Simulation summary

tetragonal Hf$_{2}$PdH$_{2}$ (I4/mmm), neutral vacancy on the palladium sublattice, 25-atom host supercell, chemical potentials taken from the elemental phases by PET-MAD-S 1.6 (machine-learned potential) → formation energy 2.62 eV
MgInCrS4 (Imma), neutral In vacancy, In-rich by r²SCAN → formation energy 5.29 eV